We ran r2SCAN+rVV10 on Ba2Mg2Sb2O (P63/mmc) and found that its main component Vzz of the EFG tensor at Mg is -1.68 ×10²¹ V/m², its ηQ(Mg) is 0.00, its absolute value of eQV_zz/h at the magnesium nucleus is 8.08 MHz, its highest zero-field quadrupole resonance frequency of the Mg nuclei is 2.42 MHz, its main component Vzz of the EFG tensor at Sb is -8.53 ×10²¹ V/m² and its ηQ(Sb) is 0.00. We ran r2SCAN+rVV10 on As1 Au1 S4 Tl2 (P21/m) and found that its main component Vzz of the EFG tensor at As is 3.99 ×10²¹ V/m², its ηQ(As) is 0.94, its absolute value of eQV_zz/h at the arsenic nucleus is 30.0 MHz and its highest zero-field quadrupole resonance frequency of the As nuclei is 17.1 MHz. When CaAgGa2Al (I-4m2) is calculated with r2SCAN meta-GGA, the main component Vzz of the EFG tensor at Ga is 2.53 ×10²¹ V/m², the ηQ(Ga) is 0.56, the absolute value of eQV_zz/h at the gallium nucleus is 10.5 MHz, the highest zero-field quadrupole resonance frequency of the Ga nuclei is 5.50 MHz, the main component Vzz of the EFG tensor at Al is -1.03 ×10²¹ V/m² and the ηQ(Al) is 0.00. We ran r2SCAN meta-GGA on Ag1 Sn3 Zr5 (P63/mcm) and found that its main component Vzz of the EFG tensor at Ag is -2.41 ×10²¹ V/m², its ηQ(Ag) is 0.00, its main component Vzz of the EFG tensor at Sn is 5.51 ×10²¹ V/m² and its ηQ(Sn) is 0.78. We ran r2SCAN meta-GGA on Al1 Mg3 Y3 Zn2 (P-62m) and found that its main component Vzz of the EFG tensor at Zn is -3.01 ×10²¹ V/m², its ηQ(Zn) is 0.00, its absolute value of eQV_zz/h at the zinc nucleus is 8.87 MHz, its highest zero-field quadrupole resonance frequency of the Zn nuclei is 2.66 MHz, its main component Vzz of the EFG tensor at Al is -0.86 ×10²¹ V/m² and its ηQ(Al) is 0.00. When Ga1 In1 O6 W1 (P-31c) is calculated with r2SCAN meta-GGA, the main component Vzz of the EFG tensor at In is -0.172 ×10²¹ V/m², the ηQ(In) is 0.00, the absolute value of eQV_zz/h at the indium nucleus is 3.20 MHz, the highest zero-field quadrupole resonance frequency of the In nuclei is 0.534 MHz, the main component Vzz of the EFG tensor at Ga is 0.70 ×10²¹ V/m² and the ηQ(Ga) is 0.00. When RbTl2NbBr8 (P2/m) is calculated with r2SCAN+rVV10, the main component Vzz of the EFG tensor at Rb is -3.21 ×10²¹ V/m², the ηQ(Rb) is 0.31, the absolute value of eQV_zz/h at the rubidium nucleus is 10.4 MHz, the highest zero-field quadrupole resonance frequency of the Rb nuclei is 5.27 MHz, the main component Vzz of the EFG tensor at Tl is 14.1 ×10²¹ V/m² and the ηQ(Tl) is 0.81. When La1 O1 Sc2 Zr1 (P4/mmm) is calculated with r2SCAN meta-GGA, the main component Vzz of the EFG tensor at La is -26.5 ×10²¹ V/m², the ηQ(La) is 0.00, the absolute value of eQV_zz/h at the lanthanum nucleus is 132 MHz, the highest zero-field quadrupole resonance frequency of the La nuclei is 28.2 MHz, the main component Vzz of the EFG tensor at Sc is -2.16 ×10²¹ V/m² and the ηQ(Sc) is 0.66.